La2BC [P21/m]
functional: r2SCAN
cell volume (16 atoms): 384.3 Å³

KTlPbI$_{4}$ [Cm]
functional: BLYP
conventional cell volume: 733.8 Å³
number of formula units Z: 2

Mg2Ga2O5 [Cm]
functional: r2SCAN
unit cell volume (36 atoms): 364.3 Å³

TaW$_{3}$Mo$_{4}$Ru$_{4}$Pt$_{4}$ [Immm]
functional: HSE06
volume of the conventional unit cell: 473.4 Å³
number of formula units Z: 2

V2O5 [Cmm2]
functional: r²SCAN+U+rVV10
unit-cell volume: 170.4 Å³
number of atoms in the cell: 14

ordered InP$_{0.8}$As$_{0.2}$ [Imm2]
functional: LDA
unit-cell volume (20 atoms): 501.6 Å³

Cs$_{2}$PdF$_{4}$ [P4$_{2}$/mnm]
functional: r²SCAN+rVV10
unit-cell volume (14 atoms): 324.9 Å³

AlSiGeNbO8 [I-4m2]
functional: r2SCAN
unit cell volume (24 atoms): 243.2 Å³
volume per atom: 10.13 Å³

Li2GdHoF8 [I-4]
functional: r2SCAN
unit cell volume: 288.5 Å³
number of atoms in the cell: 24

CaCo$_{2}$Si$_{2}$N [I4/mmm]
functional: PET-OMat-S (machine-learned potential)
cell volume V (12 atoms): 165.7 Å³
volume per atom: 13.81 Å³

Nb$_{4}$H$_{3}$Se$_{2}$S$_{6}$ [P6$_{3}$/mmc]
functional: optB88-vdW
cell volume: 498.6 Å³
number of atoms in the cell: 30
volume per atom: 16.62 Å³

Ba$_{2}$CdO$_{3}$ [Immm]
functional: r2SCAN
unit-cell volume (Z = 2): 219.3 Å³

Cd2HgSe3 [Imm2]
functional: vdW-DF
volume of the unit cell: 373.5 Å³
number of atoms in the cell: 12

Rh2O3 [R-3c]
functional: PBE
unit cell volume (hexagonal axes): 325.3 Å³
number of atoms in the cell: 30

Ni$_{3}$H$_{5}$ [R$\bar{3}$m]
functional: r2SCAN
conventional cell volume (hexagonal axes): 135.6 Å³
number of formula units Z: 3

Re$_{4}$As$_{6}$S$_{3}$ [R3m]
functional: MACE-MPA-0 (machine-learned potential)
unit cell volume (hexagonal axes, Z = 3): 756.4 Å³

MgZrSe$_{2}$ [P6$_{3}$/mmc]
functional: PBEsol
unit cell volume (8 atoms): 158.5 Å³

Tl$_{4}$In$_{3}$AlS$_{8}$ [P4/nbm]
functional: r²SCAN+rVV10
unit-cell volume: 794.9 Å³
number of formula units Z: 2

NiGaSn [F$\bar{4}$3m]
functional: PBEsol
unit cell volume (12 atoms): 204.7 Å³

Ru$_{2}$FePb [Fm$\bar{3}$m]
functional: PBEsol
unit cell volume: 243.3 Å³
number of formula units Z: 4

Hf$_{3}$VCN$_{3}$ [Amm2]
functional: PBE
conventional cell volume: 180.0 Å³
number of formula units Z: 2

LiAg3 [Pm-3m]
functional: PET-OMat-S (machine-learned potential)
volume of the unit cell: 68.19 Å³
number of formula units Z: 1

ZnSb2 [I4122]
functional: PBEsol
unit cell volume (Z = 4): 320.0 Å³

ScGa$_{4}$N$_{5}$ [R3m]
functional: r2SCAN
unit cell volume (hexagonal axes): 348.0 Å³
number of formula units Z: 3

Pd$_{5}$Te [C2/m]
functional: r2SCAN
volume of the conventional unit cell: 191.6 Å³
number of atoms in the cell: 12

Rb$_{2}$Be$_{2}$Si$_{2}$O$_{7}$ [Pnn2]
functional: r2SCAN
unit-cell volume: 381.4 Å³
number of atoms in the cell: 26

stishovite (SiO$_{2}$) [P4$_{2}$/mnm]
functional: PET-OMat-S (machine-learned potential)
cell volume V (Z = 2): 48.28 Å³

PtZnF$_{4}$ [I$\bar{4}$]
functional: PBEsol
unit cell volume: 163.1 Å³
number of formula units Z: 2
volume per atom: 13.59 Å³

Zr$_{2}$SeS$_{2}$ [C2/m]
functional: PBEsol
unit cell volume (20 atoms): 411.0 Å³

RbLiHfF6 [P312]
functional: PBEsol
conventional cell volume (Z = 1): 152.2 Å³

V$_{2}$RuNiSi$_{2}$ [R3m]
functional: PBEsol
unit cell volume (hexagonal axes): 254.8 Å³
number of atoms in the cell: 18
volume per atom: 14.15 Å³

Na$_{6}$CuF$_{8}$ [I4/mmm]
functional: r²SCAN+U
unit-cell volume: 383.1 Å³
number of atoms in the cell: 30